First-principles data

PBEsol predicts that CuPdSn$_2$ (space group #156) has a unit cell volume of 227.6 Å³, a number of atoms in the cell of 12 and a volume per atom of 18.96 Å³.
EAM (force field) predicts that Ni$_2$Ta$_3$ (space group #139) has a unit cell volume (Z = 2) of 150.7 Å³.
r2SCAN predicts that GaMoNi (space group #189) has a unit-cell volume of 119.9 Å³ and a number of formula units Z of 3.
PET-MAD-S 1.6 (machine-learned potential) predicts that Ac (space group Fm-3m) has a volume of the unit cell (4 atoms) of 181.8 Å³ and a volume per atom of 45.46 Å³.
RPBE predicts that RbInS2 (space group C2/c) has a unit-cell volume (64 atoms) of 2131 Å³.
PBEsol gives Cl$_4$La$_4$S$_3$Se (space group #6) a unit cell volume (12 atoms) of 278.6 Å³.
HSE06 gives LiBaInAs2 (space group Cmc21) a cell volume V of 531.6 Å³ and a number of atoms in the cell of 20.
PET-OMat-S+D3(BJ) (machine-learned potential) predicts that O$_3$Sb$_2$ (space group #14) has a cell volume V (20 atoms) of 320.3 Å³.
PET-OMat-S (machine-learned potential) gives Li$_2$O$_2$Pd (space group #71) a unit cell volume (Z = 2) of 106.4 Å³.
HSE06 gives MoO$_6$Y$_3$ (space group #148) a cell volume V (hexagonal axes) of 841.8 Å³ and a number of formula units Z of 6.
PBE predicts that Ca$_6$Cu$_2$Sn$_7$ (space group #12) has a unit cell volume of 814.8 Å³, a number of atoms in the cell of 30 and a volume per atom of 27.16 Å³.
HSE06 predicts that BeHgZn2Te2Se2 (space group P1) has a unit cell volume of 204.6 Å³ and a number of atoms in the cell of 8.
PW91 gives BiTaO4 (space group I41/a) a unit cell volume of 331.5 Å³ and a number of atoms in the cell of 24.
PET-OMat-S (machine-learned potential) predicts that BaSrNi4 (space group Immm) has a unit-cell volume of 254.2 Å³ and a number of atoms in the cell of 12.
MACE-MPA-0 (machine-learned potential) gives CoF2 (space group P42/mnm) a volume of the unit cell of 74.68 Å³ and a number of atoms in the cell of 6.
optB88-vdW gives WC-type BRu a unit cell volume (2 atoms) of 20.64 Å³ and a volume per atom of 10.32 Å³.
PBEsol gives BeTe$_2$Zn (space group #8) a conventional cell volume of 200.0 Å³ and a number of formula units Z of 2.
HSEsol gives CdMg$_2$Se$_3$ (space group #36) a cell volume V of 636.7 Å³ and a number of formula units Z of 4.
LDA predicts that HfInRh$_2$ (space group #225) has a volume of the conventional unit cell (Z = 4) of 256.9 Å³ and a volume per atom of 16.06 Å³.
r2SCAN predicts that Ag4Hg3Sn2Se9 (space group P1) has a unit cell volume (18 atoms) of 502.0 Å³.
PBEsol predicts that CoZn3 (space group I4/mmm) has a unit cell volume (Z = 2) of 98.45 Å³.
PBEsol predicts that Cd$_2$MgSeTe$_2$ (space group #44) has a cell volume V of 379.1 Å³, a number of formula units Z of 2 and a volume per atom of 31.59 Å³.
r2SCAN gives C$_5$Ti$_4$V (space group #87) a unit-cell volume (Z = 2) of 197.0 Å³.
rev-vdW-DF2 predicts that FeH$_6$MgSn$_2$ (space group #38) has a unit-cell volume (20 atoms) of 227.0 Å³.